Computed values

Ca10(O2)(PO4)6 (P-3), at 300 K / DFT (r2SCAN) / cubic forces at classical thermal displacements percent of harmonic: 14 / four phonon percent of heat carrying phonons scattering: 19 / tunnelling percent of conductivity: 40
berlinite (AlO₄P) (No. 152), temperature: 300 K / DFT (r2SCAN) / cubic forces at classical thermal displacements percent of harmonic: 13
Y(CN2)F (Cmcm), at 600 K / DFT (r2SCAN) / cubic forces at classical thermal displacements percent of harmonic: 21 / four phonon percent of heat carrying phonons scattering: 14 / tunnelling percent of conductivity: 15
tetragonal ClEuH (No. 129), temperature: 300 K / DFT (r2SCAN) / cubic forces at classical thermal displacements percent of harmonic: 20 / four phonon percent of heat carrying phonons scattering: 7 / tunnelling percent of conductivity: 2
rhombohedral CaO₂₄P₆Ti₄ (No. 148), temperature: 300 K / DFT (r2SCAN) / cubic forces at classical thermal displacements percent of harmonic: 13
monoclinic HgI₂O₂Pb₂ (No. 12), temperature: 600 K / r2SCAN+rVV10 / cubic forces at classical thermal displacements percent of harmonic: 29 / four phonon percent of heat carrying phonons scattering: 22 / tunnelling percent of conductivity: 19
monoclinic O₃RuSr (No. 12), temperature: 300 K / DFT (r2SCAN) / cubic forces at classical thermal displacements percent of harmonic: 14 / four phonon percent of heat carrying phonons scattering: 5 / tunnelling percent of conductivity: 2
tetragonal AlCu₂GaTe₄ (No. 82), temperature: 300 K / r2SCAN+rVV10 / cubic forces at classical thermal displacements percent of harmonic: 21 / four phonon percent of heat carrying phonons scattering: 17 / tunnelling percent of conductivity: 1
Ca2BiMnO6 (Cmc21), at 300 K / r2SCAN+U / cubic forces at classical thermal displacements percent of harmonic: 16 / four phonon percent of heat carrying phonons scattering: 11 / tunnelling percent of conductivity: 18
Cu2MnSnTe3S (Cm), at 300 K / r2SCAN+rVV10 / cubic forces at classical thermal displacements percent of harmonic: 24 / four phonon percent of heat carrying phonons scattering: 17 / tunnelling percent of conductivity: 1
monoclinic InMoO₄ (No. 15), temperature: 300 K / r2SCAN+U / cubic forces at classical thermal displacements percent of harmonic: 14 / four phonon percent of heat carrying phonons scattering: 11 / tunnelling percent of conductivity: 9